Within DFT (PBEsol), ZrScNi7 (Cm) is found to have a conventional cell volume (Z = 2) of 222.8 Å³ and a volume per atom of 12.38 Å³.

Within DFT (PBEsol), MgTiN2 (Pnma) is found to have a conventional cell volume of 181.6 Å³ and a number of formula units Z of 4.

Within r2SCAN meta-GGA, CdZn2O3 (Cm) is found to have a conventional cell volume (24 atoms) of 317.9 Å³.

K6Na2MnW6O24·12H2O (R-3m) was studied in r²SCAN+U+rVV10, where its conventional cell volume (hexagonal axes) equals 2635 Å³ and its number of atoms in the cell equals 225.